Computed values

1. GaCo2Nb2Sb [P-4m2]: DFT-r2SCAN net magnetisation per formula unit 0.00 Bohr magnetons